DFT results

r2SCAN meta-GGA gives CoRu3 intermetallic (P-6m2, no. 187) a unit cell volume of 51.76 Å³, a number of atoms in the cell of 4 and a volume per atom of 12.94 Å³. DFT (PBE) gives Na3SbSeS3 (R3m, no. 160) a unit cell volume (hexagonal axes) of 595.5 Å³ and a number of atoms in the cell of 24. r2SCAN meta-GGA gives the erbium silicide ErSi2 (P6/mmm, no. 191) (remark: not the ground state) a unit cell volume (Z = 1) of 55.85 Å³ and a volume per atom of 18.62 Å³. DFT (PBEsol) gives the magnesium lead sulfide Mg3Pb4S7 (R-3m, no. 166) a unit cell volume (hexagonal axes) of 927.3 Å³, a number of formula units Z of 3 and a volume per atom of 22.08 Å³.